{"compound": "Y₃Cu₂Ge₄", "space_group": "C2/m, no. 12", "method": "DFT-r2SCAN", "average QTAIM charge of Y [e]": 1.70, "average QTAIM charge of Cu [e]": -0.55, "average QTAIM charge of Ge [e]": -1.00}